DFT results

Calculations on Pb2ZrTiO6 [Cm] (-1.5% biaxial strain in the (010) plane) with r²SCAN yield a volume of 14 Å^3/atom.